PBEsol+DMFT run on orthorhombic CoAsS (cobalt sulfarsenide) in Pmn2₁, (010) slab, 9.1 Å slab finished: largest lasting moment of a d shell in the paramagnet = 0.319 μB, largest instantaneous moment of a d shell = 1.427 μB, mass enhancement of the quasiparticles = 1.437
PBEsol+DMFT run on rutile vanadium dioxide in P4₂/mnm finished: largest lasting moment of a d shell in the paramagnet = 0.651 μB, largest instantaneous moment of a d shell = 1.574 μB, mass enhancement of the quasiparticles = 2.016